DFT results

Within r²SCAN+rVV10, C$_{12}$H$_{16}$NiS$_{8}$ [P1] is found to have an energy above the convex hull of 115 meV per atom, a cohesive energy of 4.37 eV atom⁻¹ and a crystallographic density D$_{x}$ of 1.84 g cm⁻³.
Within r²SCAN+rVV10, (H3O)2MgZr2(SO4)6·2H2O [P1] is found to have an energy above the convex hull of 54 meV per atom, a cohesive energy of 4.57 eV atom⁻¹ and a crystallographic density D$_{x}$ of 2.68 g cm⁻³.
BiAs$_{3}$Se$_{6}$ [P2$_{1}$/m] was studied in r²SCAN+rVV10, where its energy above the convex hull equals 34 meV per atom, its cohesive energy equals 2.97 eV atom⁻¹, its crystallographic density D$_{x}$ equals 5.86 g cm⁻³ and its formation energy per atom including spin-orbit coupling equals -0.152 eV atom⁻¹.
Within r2SCAN, Ca3Si2P4 [P21/c] is found to have an energy above the convex hull of 0.0 meV per atom, a cohesive energy of 4.28 eV atom⁻¹ and a crystallographic density D$_{x}$ of 2.53 g cm⁻³.
Within r2SCAN, BaPdV$_{2}$O$_{8}$ [P$\bar{3}$] is found to have an energy above the convex hull of 23 meV per atom, a cohesive energy of 5.41 eV atom⁻¹ and a crystallographic density D$_{x}$ of 4.62 g cm⁻³.
Na2Pa2USe6 [C2/m] was studied in r²SCAN+rVV10, where its energy above the convex hull equals 68 meV per atom, its cohesive energy equals 5.00 eV atom⁻¹, its crystallographic density D$_{x}$ equals 6.62 g cm⁻³ and its formation energy per atom including spin-orbit coupling equals -1.524 eV atom⁻¹.
MgZn3F8 [Cm] was studied in r2SCAN, where its energy above the convex hull equals 68 meV per atom, its cohesive energy equals 3.93 eV atom⁻¹ and its crystallographic density D$_{x}$ equals 3.89 g cm⁻³.
Within r²SCAN+rVV10, K2Np2HfSe6 [C2/m] is found to have an energy above the convex hull of 21 meV per atom, a cohesive energy of 4.86 eV atom⁻¹, a crystallographic density D$_{x}$ of 5.91 g cm⁻³ and a formation energy per atom including spin-orbit coupling of -1.679 eV atom⁻¹.
In experiments on Bi2O3 (P21/c), the cohesive energy is 1735.6 kJ/mol (298.15 K, enthalpy of atomisation at 298 K) and the formation enthalpy is -571 kJ/mol, or -1.18 eV/atom (298 K). In experiments on Bi2O3 (bismite, P21/c), the density is 9200 kg/m³ (298 K). Within r2SCAN, HP-bismuth oxide is found to have an energy above the convex hull of 35 meV per atom, a cohesive energy of 3.87 eV atom⁻¹, a crystallographic density D$_{x}$ of 9.64 g cm⁻³ and a formation energy per atom including spin-orbit coupling of -1.076 eV atom⁻¹.
Within r²SCAN+rVV10, ordered Mg$_{0.5}$Hg$_{0.5}$Te [Pmn2$_{1}$] is found to have an energy above the convex hull of 12 meV per atom, a cohesive energy of 2.47 eV atom⁻¹, a crystallographic density D$_{x}$ of 5.86 g cm⁻³ and a formation energy per atom including spin-orbit coupling of -0.587 eV atom⁻¹.
Within r2SCAN, RbYHg$_{2}$F$_{8}$ [C2/m] is found to have an energy above the convex hull of 64 meV per atom, a cohesive energy of 3.82 eV atom⁻¹, a crystallographic density D$_{x}$ of 6.27 g cm⁻³ and a formation energy per atom including spin-orbit coupling of -2.741 eV atom⁻¹.
Within r2SCAN, Cs$_{3}$AlTi$_{2}$O$_{7}$ [C2/c] is found to have an energy above the convex hull of 0.0 meV per atom, a cohesive energy of 5.55 eV atom⁻¹ and a crystallographic density D$_{x}$ of 3.93 g cm⁻³.